orthorhombic GaZnCuMn in Pmmm, orthorhombic was studied in r2SCAN, where its elastic constant (C44) equals 77.5 GPa, its elastic constant (C55) equals 76.3 GPa and its elastic constant (C66) equals 78.1 GPa. monoclinic Sn₆Te₃SeS₂ in C2/m, monoclinic was studied in r2SCAN+rVV10, where its elastic constant (C11) equals 92.6 GPa, its elastic constant (C12) equals 24.9 GPa, its elastic constant (C13) equals 39.1 GPa, its elastic constant (C22) equals 89.1 GPa, its elastic constant (C23) equals 38.0 GPa and its elastic constant (C33) equals 73.9 GPa. Within r2SCAN, orthorhombic Fe₅MnZr₆ in Immm, orthorhombic is found to have an elastic constant (C11) of 156 GPa, an elastic constant (C12) of 68.9 GPa, an elastic constant (C13) of 86.1 GPa, an elastic constant (C22) of 176 GPa, an elastic constant (C23) of 61.0 GPa and an elastic constant (C33) of 149 GPa. triclinic Cr₃NiY₄O₁₂ in P1̄, triclinic was studied in r2SCAN+U, where its elastic constant (C11) equals 303 GPa, its elastic constant (C12) equals 155 GPa, its elastic constant (C13) equals 124 GPa, its elastic constant (C22) equals 322 GPa, its elastic constant (C23) equals 135 GPa and its elastic constant (C33) equals 330 GPa. hexagonal Sn₃Mg₆La₂ in P6̄2m, hexagonal was studied in r2SCAN, where its elastic constant (C11) equals 89.7 GPa, its elastic constant (C12) equals 27.2 GPa, its elastic constant (C13) equals 28.5 GPa, its elastic constant (C33) equals 95.9 GPa and its elastic constant (C44) equals 38.6 GPa. orthorhombic ZnTa₃N in Cmcm, orthorhombic was studied in r2SCAN, where its elastic constant (C11) equals 339 GPa, its elastic constant (C12) equals 224 GPa, its elastic constant (C13) equals 203 GPa, its elastic constant (C22) equals 330 GPa, its elastic constant (C23) equals 151 GPa and its elastic constant (C33) equals 383 GPa. tetragonal VLaSi in P4/nmm, tetragonal was studied in r2SCAN, where its elastic constant (C11) equals 99.9 GPa, its elastic constant (C12) equals 73.3 GPa, its elastic constant (C13) equals 34.6 GPa, its elastic constant (C33) equals 52.9 GPa, its elastic constant (C44) equals 37.2 GPa and its elastic constant (C66) equals 59.3 GPa. tetragonal Sn₂InMg in P4/mmm, tetragonal was studied in r2SCAN (remark: elastically unstable), where its elastic constant (C11) equals 50.7 GPa, its elastic constant (C12) equals 52.3 GPa, its elastic constant (C13) equals 46.2 GPa, its elastic constant (C33) equals 51.7 GPa, its elastic constant (C44) equals 11.3 GPa and its elastic constant (C66) equals 8.1 GPa. Within r2SCAN, cubic Co₆Sc₁₂Si in Im3̄, cubic is found to have an elastic constant (C11) of 135 GPa, an elastic constant (C12) of 53.3 GPa and an elastic constant (C44) of 44.1 GPa. Within r2SCAN, rhombohedral In₂RuNiLa₆ in R3̄, rhombohedral is found to have an elastic constant (C15) of -0.7 GPa. Within r2SCAN, monoclinic Zn₁₁AgY in C2/m, monoclinic is found to have an elastic constant (C11) of 140 GPa, an elastic constant (C12) of 68.9 GPa, an elastic constant (C13) of 63.3 GPa, an elastic constant (C22) of 154 GPa, an elastic constant (C23) of 69.7 GPa and an elastic constant (C33) of 161 GPa. Within r2SCAN, monoclinic PtPd₆Ti₂ in C2/m, monoclinic is found to have an elastic constant (C44) of 104 GPa, an elastic constant (C55) of 68.1 GPa, an elastic constant (C66) of 97.5 GPa, an elastic constant (C15) of 24.8 GPa, an elastic constant (C25) of 9.1 GPa and an elastic constant (C35) of -34.8 GPa.